Simulation summary

BaNi2Cu in R3m | r2SCAN meta-GGA | partial DOS of Ba 5d states at EF per eV and Ba atom: 0.29 | partial DOS of Ni 3d states at EF per eV and Ni atom: 0.74 | partial DOS of Cu 3d states at EF per eV and Cu atom: 0.12
Sr2Ca2Pd3 in C2/m | r2SCAN meta-GGA | partial DOS of Sr 4d states at EF per eV and Sr atom: 0.38 | partial DOS of Ca 3d states at EF per eV and Ca atom: 0.29 | partial DOS of Pd 4d states at EF per eV and Pd atom: 0.079